* Na3DyCl6 in P21/c, Cl vacancy, site 4e at 0.25 0.69 0.42: r²SCAN+rVV10 with HSE06 band edges PL band width W(300 K) for hole capture by the 0 state 0.65 eV
* MgZr₄O₉ in C2/m, monoclinic, conduction electrons: r²SCAN with spin–orbit coupling Seebeck coefficient (1e+18 cm⁻³ doping, 900 K) -691 uV/K, Seebeck coefficient (1e+19 cm⁻³ doping, 900 K) -493 uV/K, Seebeck coefficient (1e+20 cm⁻³ doping, 900 K) -295 uV/K, Seebeck coefficient (1e+21 cm⁻³ doping, 900 K) -103 uV/K
* VFe₂Rh in P4/mmm, tetragonal: DFT (r2SCAN) average Bader charge of V 1.01 e, average Bader charge of Fe 0.05 e, average Bader charge of Rh -1.10 e
* Cs3RbCu2P2 in Pm: r²SCAN+rVV10 average atomic basin volume of cesium from Bader analysis 35.8 Å3, average atomic basin volume of rubidium from Bader analysis 28.2 Å3, average atomic basin volume of copper from Bader analysis 21.3 Å3, average atomic basin volume of phosphorus from Bader analysis 35.4 Å3
* Sc₃AlTe₆ in R3̄, rhombohedral: hybrid DFT (HSE06) (remark: doubtful: it includes the strain energy of another functional's geometry) mixing energy relative to Sc₂Te₃ and Al₂Te₃ in the R3̄ structure 22.91 meV atom⁻¹
* Ti3Cu2Al in P4/mmm: PET-OMat-S (machine-learned potential) G_Hill 43.23 GPa, modulus of elasticity (Hill average) 115.5 GPa, c11 140.1 GPa, c12 102.1 GPa, c13 103.5 GPa, c33 155.3 GPa
* PaBr₄F in I4/m, tetragonal: r²SCAN+rVV10 ΔE_hull 15 meV atom⁻¹, atomisation energy per atom 4.32 eV/atom, ρ 4.86 g cm⁻³, DFT+SOC formation energy -2.059 eV/atom
* NaLiMn2Br6 in R3: r²SCAN+U+rVV10 3d-projected electron count per Mn site in the occupied bands 5.2, band center ε_3d − E_VBM of occupied Mn states -3.02 eV, 4p-projected electron count per Br site in the occupied bands 5.7, band center ε_4p − E_VBM of occupied Br states -1.63 eV
* SrIrO₃ in R3̄c, rhombohedral: DFT (r2SCAN) N(EF) including spin-orbit coupling 0.31 per eV per atom
* rhombohedral antimony triiodide: r²SCAN+rVV10 unsigned quadrupole coupling constant (QCC) of I 723 MHz, highest I NQR frequency 215 MHz
* PdCuZn₂ in Pmmn, orthorhombic: DFT (r2SCAN) bulk resistivity at room temperature 5.9 μΩ-cm
* K₃SrNi₂F₉ in P3̄m1, trigonal: hybrid DFT (HSE06) magnitude of the largest Ni magnetic moment within atomic spheres 1.75 μ_B
* ZrTaSi in I4/mcm, tetragonal, random mixed crystal: DFT (r2SCAN) enthalpy of mixing 29.8 meV atom⁻¹, interaction parameter Ω 0.179 eV per shared site, net spin magnetic moment per atom 0.00 μB per atom, ρ 9.49 g cm⁻³, excess volume over the linear Vegard interpolation between end members -0.8 %
* CrRh₄Pt₄ in I4/mmm, tetragonal: DFT (r2SCAN) average imaginary part of the interband relative permittivity (800–2500 nm) 74
* SrLa2Co3O9 in P-1: r²SCAN+U saturation magnetization 0.48 T
* Ti5C4N in R-3m: DFT (r2SCAN) average imaginary part of the interband relative permittivity (800–2500 nm) 15